1. BaCoSe₂O₈ in R-3, spins up-up-down: LDA+U maximum spin magnetic moment on a single atom 2.707 μB, relative energy vs. the run started with all spins parallel 0.473 meV per Co atom
2. MnRhSi in Pnma: r²SCAN volumetric mass density 7.40 g cm⁻³, energy above the convex hull of competing phases -86 meV/atom, cohesion energy 5.17 eV per atom, DOS at the Fermi level 0.27 per eV per atom
3. amorphous Ge₃₄Te₄₉Se₁₇: r²SCAN (remark: a learned potential made the glass) dielectric constant κ (static) 20.6
4. MgAu₂F₈ in P2₁/c, Cl_F center (site 1 of 4), 1 in 32: HSE06 (remark: doubtful: it relaxed to a cell whose proportions differ from the given one's by over 8%) substitution energy E_sub 1.66 eV
5. HfCoAl4 in Pmma: r²SCAN total magnetic moment per atom 0.09 μB per atom
6. CaAg₂Ga₃ in C2/m: r²SCAN reflectivity (450 nm) 66 %, reflectivity (550 nm) 63 %, reflectivity (633 nm) 66 %, reflectivity (650 nm) 67 %
7. BaHoCo4O7 in Cmc21: r²SCAN+U electron effective mass along [100] 8.2 m₀, electron effective mass along the c axis 15 m₀
8. Zr₄GeSi₃ in Pm: r²SCAN (remark: metallic, and in good metals electrons carry most of the heat) Pugh's ratio B/G 1.55, longitudinal wave velocity 6.68 km s⁻¹, shear sound velocity 3.93 km s⁻¹, average sound velocity 4.36 km s⁻¹, TD 495 K, minimum lattice thermal conductivity 1.2 W/m·K